{"formula": "Cs1 Se2 Te4", "sg": "P1, #1", "xc": "r2SCAN+rVV10", "convex hull distance ΔE_hull [meV per atom]": 56, "crystal binding energy relative to isolated atoms [eV atom⁻¹]": 2.65, "D_calc [g/cm3]": 5.07, "formation energy with SOC [eV atom⁻¹]": -0.334}
{"formula": "Cu1 Li8 O24 Ta7", "sg": "P1, #1", "xc": "r2SCAN", "calculated E_gap [eV]": 0.42}